DFT results

We ran DFT-r2SCAN on ScCuIn (#189) and found that its N(E) within ~0.2 eV of E_F is 0.359 states/eV per atom.
When Pd5GeSi (#123) is calculated with DFT-r2SCAN, the interband ε_2 at 0.5 eV is 12, the interband ε_2 at 0.75 eV is 43, the interband ε_2 at 1 eV is 71, the interband ε_2 at 1.25 eV is 55, the interband ε_2 at 1.5 eV is 45 and the interband ε_2 at 2 eV is 23.
We ran vdW-DF3-opt2 on Ta4AlC3 (P63/mmc) and found that its heat of formation is -0.64 eV atom⁻¹.
We ran DFT-HSE06 on GdCo3O6 (#12) and found that its computed min. direct gap is 4.20 eV.
When a zinc-on-mercury antisite defect in HgZnSe2 (#33) (at the chemical potential limit most favorable to the defect) is calculated with r²SCAN+rVV10 with HSE06 band edges, the defect formation energy with E_F halfway between the VBM and CBM is 0.04 eV.
When a chlorine dopant on an oxygen site in Bi2MgO5 (#61) (8c site at fractional coordinates (0.19, 0.55, 0.48), chemical potentials from the compound's predicted decomposition products) is calculated with r²SCAN with HSE06 band edges, the defect formation energy with E_F halfway between the VBM and CBM is 1.67 eV.
We ran r²SCAN+rVV10 on K6SBr2Cl2 (#12) and found that its average Bader volume per K atom is 22.4 Å3, its average Bader volume per S atom is 47.0 Å3, its average Bader volume per Br atom is 48.7 Å3 and its average Bader volume per Cl atom is 39.8 Å3.
We ran r²SCAN+rVV10 on amorphous In57Ga33Sn10 oxide (remark: a learned potential made the glass) and found that its mean Z*_Ga is 2.97 e, its mean Z*_In is 3.27 e, its mean Z*_O is -2.10 e and its mean Z*_Sn is 4.01 e.
When Mg2RhAu3 (#6) is calculated with DFT-r2SCAN, the computed band gap in the presence of spin-orbit coupling is 0.00 eV.
We ran PBEsol+DMFT on Co3Ag4Cu (#10) (ε_biax = +0.5% in the (001) plane) and found that its largest screened d-shell local moment in the paramagnetic phase is 1.539 μ_B, its largest instantaneous d-shell magnetic moment is 1.820 μ_B and its quasiparticle mass enhancement is 6.550.
When K3PO3S (#161) is calculated with DFT-r2SCAN, the formation energy relative to the convex hull is 12 meV/atom, the energy of cohesion is 4.29 eV atom⁻¹ and the crystal density is 2.33 g/cm³.
When InGeTe3 (P-31m) is calculated with r²SCAN + spin-orbit coupling (remark: The undoped crystal's own electrons and holes change the coefficient by 10 μV/K or more up to 10¹⁸ per cm³ at 600 K and up to 10¹⁹ at 900 K, and the second set's often at heavier doping and lower temperature too. Those values, of which some even have their sign reversed, hang on the gap, and on giving electrons and holes the same relaxation time. r2SCAN usually makes a gap too narrow. HSE06 gives these bands a gap of 0.78 eV), the S (undoped, τ ∝ 1/DOS, 300 K) is 472 μV K⁻¹, the S (undoped, τ ∝ 1/DOS, 600 K) is 170 μV K⁻¹ and the S (undoped, τ ∝ 1/DOS, 900 K) is -7 μV K⁻¹.